Calculated properties

[DFT (r2SCAN)] K2SO3 in P-3m1: unit cell volume (12 atoms) = 212.9 Å³
[DFT (r2SCAN)] Mn2Co4SiAs in P4/mmm: conventional cell volume (Z = 1) = 90.48 Å³, volume per atom = 11.31 Å³
[MACE-MPA-0 (machine-learned potential)] AgCuHgSnS4 in I-4, no. 82: conventional cell volume (16 atoms) = 378.1 Å³
[PBEsol+D3(BJ)] SrAu2Zn2 in P4/nmm, no. 129: volume of the unit cell = 200.1 Å³, number of atoms in the cell = 10, volume per atom = 20.01 Å³
[DFT (PBEsol)] SrCoGe2 in R-3m, no. 166: unit-cell volume (hexagonal axes, Z = 3) = 233.2 Å³
[DFT (PBEsol)] zirconium silicon sulfide in P4/nmm, no. 129: unit cell volume (Z = 2) = 99.52 Å³, volume per atom = 16.59 Å³
[SCAN+rVV10] Pd2AgSn in P4/mmm, no. 123: conventional cell volume = 132.5 Å³, number of atoms in the cell = 8
[r²SCAN-L] MgLa3Fe in Pm-3m, no. 221: cell volume V (5 atoms) = 153.7 Å³
[SOGGA11] VCo4Ga3 in P4/mmm: volume of the unit cell (8 atoms) = 100.9 Å³
[DFT (PBEsol)] Rh2Pt7 in Fmmm, no. 69: unit cell volume = 529.0 Å³, number of atoms in the cell = 36
[r²SCAN+rVV10] Sn4As3I in Pm-3m, no. 221: volume of the unit cell (8 atoms) = 212.4 Å³
[PET-MAD-S 1.6 (machine-learned potential)] Ra2ScBiO6 in Fm-3m, no. 225: volume of the conventional unit cell (Z = 4) = 615.0 Å³
[r²SCAN+SOC] Zr2TiRh9 in P-3m1, no. 164: unit cell volume = 177.3 Å³, number of atoms in the cell = 12, volume per atom = 14.77 Å³
[rVV10] Ge4S2Se5Te in P3m1, no. 156: unit cell volume = 283.4 Å³, number of formula units Z = 1
[PET-OMAD-S (machine-learned potential)] barium peroxide in C2/m, no. 12: volume of the unit cell (6 atoms) = 97.08 Å³, volume per atom = 16.18 Å³
[PET-MAD-S 1.6 (machine-learned potential)] NbRu in R-3m (remark: doubtful: it relaxed to a cell whose proportions differ from the given one's by over 8%): unit-cell volume (hexagonal axes) = 96.67 Å³, number of formula units Z = 3
[DFT (r2SCAN)] Ti7Ir in Pm-3, no. 200: unit cell volume = 130.6 Å³, number of atoms in the cell = 8
[BEEF-vdW] Li2CdI4 in I-42m, no. 121: unit cell volume (14 atoms) = 551.3 Å³
[DFT-LDA] TaRhGe in F-43m, no. 216: unit cell volume = 202.3 Å³, number of atoms in the cell = 12, volume per atom = 16.86 Å³
[DFT (PBEsol)] W5Al2C3 in R-3m, no. 166: volume of the unit cell (hexagonal axes, Z = 3) = 378.5 Å³
[hybrid DFT (HSE06)] Sn3Ge3S2Se2Te2 in Cm (remark: doubtful: it relaxed to a cell whose proportions differ from the given one's by over 8%): unit cell volume (24 atoms) = 657.7 Å³
[DFT (r2SCAN)] AlB2-type zirconium diboride: cell volume V = 30.85 Å³, number of atoms in the cell = 3
[DFT (r2SCAN)] YScN2 in C2, no. 5: unit-cell volume = 314.3 Å³, number of atoms in the cell = 24
[DFT (r2SCAN)] MgGa2GeP4 in Pmn21, no. 31: unit cell volume (16 atoms) = 338.7 Å³